Calculated properties

CaCu2Sb2 (P-3m1) by PBEsol → volume of the unit cell 111.0 Å³, number of formula units Z 1
Ge7C (P3m1) by LDA → volume of the unit cell 158.7 Å³, number of atoms in the cell 8
MgWTcO6 (P-421m) by r2SCAN+U → volume of the unit cell (18 atoms) 198.0 Å³
InO (I4/mmm) by r2SCAN → volume of the unit cell 145.7 Å³, number of atoms in the cell 8, volume per atom 18.21 Å³
Sc2CN (R-3m) by LDA → volume of the unit cell (hexagonal axes) 138.3 Å³, number of formula units Z 3
spinel Ni3O4 by optB88-vdW+U → volume of the unit cell (Z = 8) 506.0 Å³
Sr2MgSn3 (Cm) by PET-OMat-S (machine-learned potential) → volume of the unit cell (Z = 2) 369.2 Å³
La3CuSnSe7 (P63) by r2SCAN+rVV10 → volume of the unit cell 628.3 Å³, number of formula units Z 2, volume per atom 26.18 Å³